Calculated properties

PBEsol predicts that InGa₂As₃ (Imm2) has a volume of the conventional unit cell of 292.5 Å³ and a number of formula units Z of 2.
optPBE-vdW predicts that CaZn2PBr3 (Pm) (remark: doubtful: it relaxed to a cell whose proportions differ from the given one's by over 8%) has a volume of the conventional unit cell of 210.4 Å³, a number of formula units Z of 1 and a volume per atom of 30.06 Å³.
r2SCAN+rVV10 gives Cs2ZrO3 (Cmce) a volume of the conventional unit cell (Z = 8) of 1157 Å³ and a volume per atom of 24.10 Å³.
PBEsol predicts that CdGa₄P₄Se (R3m) has a volume of the conventional unit cell (hexagonal axes) of 642.7 Å³, a number of atoms in the cell of 30 and a volume per atom of 21.42 Å³.
PBEsol gives FeCo₃Pd₂ (P3̄m1) a volume of the conventional unit cell of 73.10 Å³ and a number of formula units Z of 1.
r2SCAN gives TiTa2Pd (P4mm) a volume of the conventional unit cell of 67.32 Å³ and a number of atoms in the cell of 4.
PET-OMAD-S (machine-learned potential) gives HfMoSi (P3m1) a volume of the conventional unit cell of 52.10 Å³, a number of formula units Z of 1 and a volume per atom of 17.37 Å³.
BEEF-vdW predicts that LaCuAl (P6̄2m) has a volume of the conventional unit cell of 196.3 Å³ and a number of atoms in the cell of 9.
RPBE gives L12 NbRu₃ a volume of the conventional unit cell (Z = 1) of 60.05 Å³ and a volume per atom of 15.01 Å³.
r2SCAN+rVV10 gives bismuth zinc oxyborate (Pba2) a volume of the conventional unit cell of 576.5 Å³ and a number of atoms in the cell of 48.
r2SCAN gives CoNb₂Si₂ (C2/m) a volume of the conventional unit cell of 281.5 Å³ and a number of formula units Z of 4.
r2SCAN gives silver(I) selenite (P2₁/c) a volume of the conventional unit cell (24 atoms) of 348.7 Å³.
HSE06 gives TlBa₁₆Cu₃₁O₃₂ (C2/m) a volume of the conventional unit cell of 2707 Å³ and a number of formula units Z of 2.
r2SCAN+D3(BJ) gives Pt₂Pd₂Hg (Immm) a volume of the conventional unit cell of 157.6 Å³ and a number of atoms in the cell of 10.
optB86b-vdW predicts that CsAuHg (P6̄m2) has a volume of the conventional unit cell of 104.1 Å³, a number of formula units Z of 1 and a volume per atom of 34.69 Å³.
rVV10 gives Ca₃AtI₅ (R3) a volume of the conventional unit cell (hexagonal axes) of 1095 Å³, a number of formula units Z of 3 and a volume per atom of 40.56 Å³.